## tetragonal WFe2Ni9 in #123
r²SCAN results
ρλ along the worst axis: 152 ×10⁻¹⁶ Ω m²

## orthorhombic Cu2ZnSnTe2Se2 in #42
r2SCAN + SOC results
remark: The undoped crystal's own electrons and holes change the coefficient by 10 μV/K or more up to 10²⁰ per cm³ at 300 K, up to 10²⁰ at 600 K and up to 10²¹ at 900 K, and the second set's often at heavier doping and lower temperature too. Those values hang on the overlap, and on giving electrons and holes the same relaxation time. r2SCAN can close a real gap. HSE06 gives these bands a gap of 0.19 eV
Seebeck coefficient α at 300 K without doping: 16 μV K⁻¹
Seebeck coefficient α at 600 K without doping: 12 μV K⁻¹
Seebeck coefficient α at 900 K without doping: 8 μV K⁻¹

## orthorhombic Li2MnH5 in #31
r²SCAN results
electron effective mass m*: 2.80 m_e

## HgBeTe2 in I-42d, interstitial Te
r2SCAN+rVV10 with HSE06 band edges results
zero-phonon line (ZPL) for electron capture at q = +1: 1.38 eV
Franck–Condon shift for electron capture at charge +1: 0.24 eV
average vibrational quantum for electron capture by a centre of charge +1: 21 meV
lower-bound Huang-Rhys factor for capture of an electron by the defect with charge +1: 11.5
classical nonradiative multiphonon (NMP) barrier for electron capture in charge state +1: 1.34 eV
emission peak energy for radiative electron capture in charge state +1: 1.14 eV

## cubic Ba2ZrPbO6 in #225, uniaxially strained by -1% along [111]
r²SCAN results
ε(0): 36.2

## monoclinic MoOF in #12
r2SCAN+U+rVV10 results
electron effective mass along the b axis: 1.3 m_e
conduction-band effective mass 17° off the bc-plane normal: 7.2 m_e
electron effective mass me* at 17° from c: 18 m_e

## orthorhombic Fe2CoPt3 in #65
r²SCAN results
closest Co–Pt contact distance: 2.65 Å
closest Fe–Pt contact distance: 2.66 Å

## Sr2Ca2Zn2BiAs3 in Cm
PBEsol results
G_VRH: 30.42 GPa
Young's modulus E in the Hill approximation: 74.66 GPa
largest normal-mode wavenumber at the simulation cell's Brillouin-zone center: 251.1 cm^-1
formation energy referenced to the Cmc21 phases of SrCaZnAs2 and SrCaZnBi2: 13.66 meV/atom
ν_VRH: 0.227
vL (polycrystal): 4.034 km s⁻¹

## triclinic VN3S2Cl2 in #2
r2SCAN+rVV10 results
electron effective mass for density of states calculations: 11 m_e
conduction-band effective DOS at 300 K: 9.3e+20 cm^-3
energy distance from the lowest conduction band to the next: 0.00 eV
valence-band hole effective mass: 4.0 m_e
density-of-states mass md* for holes: 5.4 m_e
Nv at 300 K: 3.1e+20 cm^-3

## hexagonal VW3Se6Te2 in #187
LDA results
spin polarization near the Fermi level: -11.13 %
maximum local spin moment: 0.621 μ_B

## monoclinic Cs4RbAu2H in #12
r²SCAN results
volume: 50.4 Å³ per atom

## Ru2Si–Si(100) interface, with Mg segregation
r²SCAN results
interface energy: -0.25 J m⁻²

## Li3RhH4 in Cmcm
r²SCAN results
electron effective mass for density of states calculations: 0.72 m_e
conduction-band effective DOS at 300 K: 1.5e+19 cm^-3
energy distance from the lowest conduction band to the next: 0.32 eV
valence-band hole effective mass: 0.45 m_e
density-of-states mass md* for holes: 5.2 m_e
Nv at 300 K: 2.9e+20 cm^-3

## CrPd6Ag in P4/mmm
r²SCAN results
Cr-site Vzz: 1.52 ×10²¹ V/m²
quadrupole asymmetry parameter for chromium: 0.00
Cr quadrupolar coupling constant CQ (absolute value): 5.52 MHz
highest zero-field quadrupole resonance frequency of the Cr nuclei: 2.76 MHz
Ag-site Vzz: 0.94 ×10²¹ V/m²
quadrupole asymmetry parameter for silver: 0.00

## trigonal Ir2Cu3Al3 in #156
PET-OMAD-S (machine-learned potential) results
volume: 14.1 Å³ per atom

## triclinic CsGe2SbCl8 in #2
r2SCAN+rVV10 results
heat of formation: -1.21 eV/atom

## Sc2ZnAl3 in R-3m
PBEsol results
lowest ω_opt(Γ) (< 0 if imaginary): 118.5 cm^-1

## BaMgPd2Zn2 in P-3m1, -0.5% biaxial strain in the (11-20) plane
PBEsol results
lowest ω_opt(Γ) (< 0 if imaginary): 61.49 cm^-1

## orthorhombic RaPbSi2O6 in #63, at T = 300 K
r²SCAN results
phonon frequency below which 90% of the heat is carried for a grain size of 100 nm: 599 cm^-1

## Fe6NiRh5 in Immm
r²SCAN results
Fe-3d N(EF) per eV per Fe atom: 1.08
Ni-3d N(EF) per eV per Ni atom: 1.51
Rh-4d N(EF) per eV per Rh atom: 0.27

## monoclinic RbCdFe2Br8 in #12
r2SCAN+U+rVV10 results
saturation magnetisation μ_0M_s: 0.27 T
spin polarisation P(EF): -100 %

## monoclinic Hg6SeTe5 in #3, Se_Te^0 center (site 2 of 3), 24-atom cell, μi = μi(pure element)
HSE06 results
remark: doubtful: it includes the strain energy of another functional's geometry
defect formation enthalpy ΔHf: -0.11 eV

## rhombohedral AlF3, Fe_i center
r2SCAN with HSE06 band edges results
full width at half maximum of the emission band at 300 K for hole capture at charge +1: 0.79 eV

## brown phase BaNd2CuO5
r2SCAN+U results
remark: 4f levels left out
energy above hull (E_hull): 0.0 meV/atom
mass per unit volume: 7.18 g/cm3
net moment of the non-4f electrons: 1 μB per formula unit